compound	space group	method	⟨V_Bader⟩(K) [Å3]	⟨V_Bader⟩(Zn) [Å3]	⟨V_Bader⟩(Sn) [Å3]	⟨V_Bader⟩(N) [Å3]	⟨V_Bader⟩(H) [Å3]	⟨V_Bader⟩(S) [Å3]
NH4K5Zn4Sn5S17	I-4m2, #119	r2SCAN+rVV10	21.5	13.1	17.8	17.1	4.0	34.0